Computed values

indium tantalum oxide (InTaO3) (#12), electrons
functional: HSE06 + spin-orbit coupling
highest power factor normalised by the relaxation time at room temperature: 6.2 ×10¹⁰ W/(m K² s)
highest power factor normalised by the relaxation time at 600 K: 18 ×10¹⁰ W/(m K² s)
highest power factor normalised by the relaxation time at 900 K: 28 ×10¹⁰ W/(m K² s)

silver copper aluminum telluride (AgCuAl2Te4) (#82), Mg at the Cu position, at the allowed chemical potentials that minimize its formation energy
functional: r2SCAN+rVV10 with HSE06 band edges
E_form at the VBM (q = +1): -0.37 eV
E_form at the VBM (q = -1): 3.43 eV

Ru7Ni3 (C2/m)
functional: GAM
remark: doubtful: it includes the strain energy of another functional's geometry
ΔE_f: 0.20 eV per atom

TlFeScCl6 (C2)
functional: DFT-HSE06
calculated energy band gap: 3.70 eV

O3-NaRhO2 (#166), Mg at the Na position, at the allowed chemical potentials that minimize its formation energy
functional: r2SCAN with HSE06 band edges
remark: further charges may be stable
E_form at the VBM (q = +1): -0.08 eV
E_form at the VBM (q = 0): 2.58 eV

AlPO4·2H2O (#14)
functional: r2SCAN shifted to the HSE06 gap
energy at which direct absorption first reaches 1 per micrometre: 8.63 eV
calculated E_onset − E_g: 1.01 eV
energy at which direct absorption first reaches 10 per micrometre: 9.39 eV
linear absorption coefficient (direct transitions, 589 nm): 0.00 per μm
η_max of an ideal 0.5 μm thick solar cell (direct transitions only): 0.0 %

Sc-Ir-Au compound ScIrAu2 (#123)
functional: DFT-r2SCAN
plasma frequency ω_p: 3.06 eV
root mean square (RMS) electron velocity on the Fermi surface: 6.17 ×10⁵ m/s
ρλ: 35.0 ×10⁻¹⁶ Ω m²
lowest Drude plasma frequency: 2.64 eV
highest plasma frequency ω_p in any direction: 3.24 eV
ρλ product along the best axis: 29.5 ×10⁻¹⁶ Ω m²

Ru-Ir-Ga compound RuIr2Ga3 (#65)
functional: DFT-r2SCAN
ε″ (interband, 0.5 eV): 29
ε″ (interband, 0.75 eV): 16
ε″ (interband, 1 eV): 11
ε″ (interband, 1.25 eV): 11
ε″ (interband, 1.5 eV): 12
ε″ (interband, 2 eV): 13

Sr-Zn-Al compound Sr3ZnAl (#63)
functional: r2SCAN+rVV10
E_exf per unit area: 49.1 meV/Å²
exfoliation energy per atom: 155 meV atom⁻¹
N(E_F) of the monolayer: 0.59 per eV per atom
work function W of the 2D sheet: 2.81 eV
net magnetisation M of the isolated layer: 0.57 μB per formula unit

scandium silicide (Sc2Si3) (#43), Lu at the Sc position, 1 of 12 replaced
functional: DFT-HSE06
DOS within ~0.4 eV of E_F: 0.288 states/eV per atom

P2Te2O9 (#9)
functional: DFT-r2SCAN
crystallographic density D_x: 4.46 g/cm³
E_hull (compound itself excluded from the hull): -21 meV atom⁻¹
cohesive energy (E_coh): 4.59 eV per atom

Y-Zr-Fe compound YZr2Fe9 (#166)
functional: DFT-r2SCAN
average Bader volume of Y: 14.4 Å^3
average Bader volume of Zr: 14.8 Å^3
average Bader volume of Fe: 14.7 Å^3

potassium phosphide (K3P11) (#60), T/K = 300
functional: r2SCAN+rVV10
κ_lat (a axis): 0.54 W/(m·K)
lattice contribution to the b-axis thermal conductivity: 0.52 W/(m·K)
c-axis phonon thermal conductivity k_ph: 0.49 W/(m·K)

CrSi4O10 (#2)
functional: r2SCAN+U
stiffness matrix element C45: -5.1 GPa
stiffness matrix element C46: 0.7 GPa
stiffness matrix element C56: -5.0 GPa

L12 ytterbium trialuminide
functional: DFT-r2SCAN
Yb-5d N(E_F) per eV per Yb atom: 0.45
Yb-4f N(E_F) per eV per Yb atom: 0.72
Al-3p N(E_F) per eV per Al atom: 0.19

MnBPO4(OH)2 (#152)
functional: r2SCAN+U shifted to the HSE06 gap
ordinary refractive index at 589 nm: 1.62
c-axis refractive index at 589 nm: 1.64

Nb-Ni-Zn compound Nb2Ni4Zn3 (#164)
functional: DFT-r2SCAN
reflectance trough wavelength: 740 nm
reflectivity at the bottom of the spectral dip: 52 %

Ba2YNpS6 (P21/c)
functional: r2SCAN+rVV10
electron mass 5° off the ab-plane normal: 1.1 m0
electron effective mass at 5° from the a axis: 12 m0

Co-Os-Pt compound Co16OsPt15 (#123)
functional: DFT-r2SCAN
ΔE_f: -0.09 eV per atom

lanthanum calcium borate (CaLa2B10O19) (#5), holes
functional: r2SCAN + spin-orbit coupling
remark: The holes are so heavy that they may hop rather than move in bands, which the calculation assumes
highest power factor normalised by the relaxation time at 600 K: 4.2 ×10¹⁰ W/(m K² s)
highest power factor normalised by the relaxation time at 900 K: 5.0 ×10¹⁰ W/(m K² s)

MgGa4Al4 (I4/mmm)
functional: DFT-r2SCAN
ρλ product along the least favorable axis: 7.68 ×10⁻¹⁶ Ω m²

Ag2TeI4 (#87), biaxially strained by -1.6% in the (100) plane
functional: MACE-MPA-0 (machine-learned potential)
remark: without LO-TO splitting
ω_max(Γ): 132 1/cm

barium palladium oxide (Ba2PdO3) (#71), holes
functional: r2SCAN + spin-orbit coupling
remark: The undoped crystal's own electrons and holes change the coefficient by 10 μV/K or more up to 10¹⁸ per cm³ at 300 K, up to 10²⁰ at 600 K and up to 10²⁰ at 900 K, and the second set's often at heavier doping and lower temperature too. Those values, of which some even have their sign reversed, hang on the gap, and on giving electrons and holes the same relaxation time. r2SCAN usually makes a gap too narrow. HSE06 gives these bands a gap of 1.70 eV
thermopower S with 1e+18 carriers/cm³ at room temperature: 353 μV K⁻¹
thermopower S with 1e+19 carriers/cm³ at room temperature: 433 μV K⁻¹
thermopower S with 1e+20 carriers/cm³ at room temperature: 239 μV K⁻¹
thermopower S with 1e+21 carriers/cm³ at room temperature: 62 μV K⁻¹

Ca-Au compound Ca5Au3 (#140), (101) slab, Ca-terminated, with Ca and Au beneath and, on the other side, Ca-terminated, with Au beneath
functional: DFT-r2SCAN
average surface energy of the two slab faces: 0.68 J m-2
isotropic part of the mean tensile surface stress: 0.8 N/m